Simulation summary

| formula | symmetry | system | theory | chemical isomer shift of tin relative to SnO2 or CaSnO3 [mm/s] | quadrupolar splitting for Sn [mm/s] | electric field gradient Vzz at Sn [×10²¹ V/m²] | asymmetry parameter of the electric field gradient at Sn |
|---|---|---|---|---|---|---|---|
| LaCo2SnN | Cmcm | 119Sn Mössbauer spectrum | r2SCAN | 1.64 | 0.48 | -5.12 | 0.89 |
| BiSnO2F | P21/m | 119Sn Mössbauer spectrum | r2SCAN | 2.61 | 1.79 | -21.6 | 0.04 |
| La2Cu3SnGe4 | P-4m2, No. 115 | recoil-free γ-ray resonance absorption by tin-119 | r2SCAN | 1.98 | 0.98 | -11.8 | 0.00 |
| Sr2Ag2Sn | C2/c | 119Sn Mössbauer spectrum | r2SCAN | 1.80 | -0.31 | 3.68 | 0.33 |